formula & space group & case & method & remark & result \\
\hline
monoclinic hafnium oxide & - & point defect $\mathrm{Y_{Hf}}$ & the study of a defect (r²SCAN, along one configuration coordinate) & - & defect luminescence FWHM at 300 K 0.63 eV; Huang–Rhys parameter S of the defect center 21.7 \\
ScHf$_3$Mo$_8$ & R3m, rhombohedral & - & r2SCAN meta-GGA & - & atomic volume 17.9 A^3/atom \\
La$_3$SbO$_3$ & C2/m, monoclinic & (10$\bar{2}$) slab, 2 O termination above LaO & r2SCAN meta-GGA & - & vacuum work function 2.82 eV \\
Zr$_5$Ru$_{19}$P$_{12}$ & P$\bar{6}$2m, hexagonal & - & DFT (PBEsol) & - & net spin moment 0.00 μB/atom \\
AuVO$_3$ & Imma, orthorhombic & (101) slab & r2SCAN meta-GGA & - & surface energy σ 0.32 J m-2 \\
olivine-type calcium thiosilicate & - & point defect $\mathrm{P_{Si}}$, in the growth that favours it most & r²SCAN with HSE06 band edges & - & defect formation energy with E$_F$ halfway between the VBM and CBM 0.91 eV \\
Cu$_2$SiS$_2$Te & Imm2, orthorhombic & - & PET-OMat-S+D3(BJ) (machine-learned potential) & without LO-TO splitting & highest-frequency Γ mode without LO–TO splitting 518 cm-1 \\
K$_3$Cu$_2$Cl$_6$ & Immm, orthorhombic & - & r²SCAN+rVV10 & - & net spin moment 0.00 μB/atom \\
Pd$_5$S$_2$ & C2/c, monoclinic & (31$\bar{1}$) slab & RPBE & - & vacuum work function 4.82 eV \\
Mn$_2$Ag$_3$Al & P4mm, tetragonal & - & PET-OMat-S (machine-learned potential) & - & ΔE$_f$ 0.08 eV/atom \\
Pd$_6$CuNiZn$_4$ & I4/mmm, tetragonal & - & PBEsol+DMFT & - & largest persistent d-electron local moment in the paramagnet 0.770 μB; largest unscreened (instantaneous) d-shell local moment 1.015 μB \\
Ga$_2$Al$_4$N$_3$P$_3$ & Cm, monoclinic & - & HISS & - & computed maximum gap around the Fermi energy 1.547 eV; computed occupied-unoccupied gap 1.547 eV \\
Ba2ZnSb2 & Ibam & - & r²SCAN+rVV10 & - & B/G ratio 1.85; longitudinal sound velocity v$_L$ 3.39 km/s; transverse wave speed c$_T$ 1.90 km/s; Debye sound velocity v$_D$ 2.12 km/s; Debye temperature θ$_D$ 192 K; κ$_{min}$ 0.37 W/(m·K) \\
P2N6H10S & P21/c & S vacancy, in equilibrium with the phases into which the crystal would decompose & r²SCAN+rVV10 with HSE06 band edges & - & E$_f$(q = +2, E$_F$ = E$_{VBM}$) -1.01 eV; E$_f$(q = +1, E$_F$ = E$_{VBM}$) -0.04 eV; E$_f$(q = 0, E$_F$ = E$_{VBM}$) 1.25 eV; E$_f$(q = -1, E$_F$ = E$_{VBM}$) 6.54 eV; E$_f$(q = -2, E$_F$ = E$_{VBM}$) 12.46 eV \\
Cs$_3$LaAc$_2$Te$_6$ & C2/m, monoclinic & - & r²SCAN+rVV10 & - & mean atoms-in-molecules (AIM) charge on Cs 0.76 e; mean atoms-in-molecules (AIM) charge on La 1.78 e; mean atoms-in-molecules (AIM) charge on Ac 1.92 e; mean atoms-in-molecules (AIM) charge on Te -1.32 e \\
InGaZnO4 & R3m & -3% biaxial strain in the (11-20) plane & r²SCAN+D4 & doubtful & hole effective mass (harmonic mean over directions) 1.338 m_0 \\